Calculated properties

Mg2AuGa3 in No. 25
functional: HSE06
conventional cell volume (Z = 1): 111.4 Å³

Ta4Mo3 in C2/m
functional: PBEsol
volume of the conventional unit cell (Z = 2): 231.6 Å³

YNiMn2O6 in No. 71
functional: r2SCAN+U
volume of the conventional unit cell (40 atoms): 408.4 Å³
volume per atom: 10.21 Å³

CBrN in I4mm
functional: r2SCAN+D3(BJ)
volume of the conventional unit cell: 156.6 Å³
number of atoms in the cell: 6